Calculated properties

Formula; Symmetry; System; Method; Remark; Result
rhombohedral Bi3CaO6; R-3, rhombohedral; -; r²SCAN; -; "spin polarization of the current (negative for minority spin) 0.00 %; min. plasma freq. over all directions 1.05 eV; largest principal value of the plasma frequency tensor 4.48 eV; resistivity–mean free path product 29.2 10⁻¹⁶ Ω m²; ρ_0λ along the optimal transport axis 11.2 10⁻¹⁶ Ω m²; resistivity times electron mean free path along the axis where the product is largest 150.3 10⁻¹⁶ Ω m²"
C22H26O4; P-1; -; HSE06; -; theoretical VBM–CBM gap 3.60 eV
Ca3Cd2Cu2As4; P-3m1; -1.5% biaxial strain in the (11-20) plane; r²SCAN; -; strain component in the direction normal to (11-20) 0.832 %
Ca2ZrF8; I-42m; -; r²SCAN; -; CBM effective mass 11.00 m_0
orthorhombic MgRb2IBr3; Immm, orthorhombic; under 1.5 GPa; HSE06; -; "unit cell dimension a 5.244 Å; lattice constant b 5.611 Å; cell parameter along the c axis 16.78 Å; mass per unit volume 3.779 g/cm³; average distance from each atom to its closest neighbor 2.847 Å; smallest first-neighbour distance of iodine 2.805 Å"
Pm-3n Nb3Pt(100) on Pnma TlF3(101); -; -; r²SCAN+rVV10; this method failed a lab check: work of separation; separation work 4.76 J/m²
Rb3TlZn2F8; P-3m1; -; r²SCAN shifted to the HSE06 gap; -; "photon energy hν at the 1 per micron onset of direct absorption 5.50 eV; theoretical onset–gap separation (E_onset − E_gap) 0.28 eV; photon energy hν at the 10 per micron onset of direct absorption 5.53 eV; direct absorption coefficient at 589 nm 0.00 per μm; ideal solar cell efficiency η (thickness L = 0.5 μm, direct absorption) 0.0 %"
trigonal GaHgSBr; P3m1, trigonal; -; r²SCAN+rVV10; -; "hull distance 64 meV per atom; cohesive energy (E_coh) 2.68 eV atom⁻¹; mass per unit volume 5.97 g/cm³; DFT+SOC formation energy -0.574 eV atom⁻¹"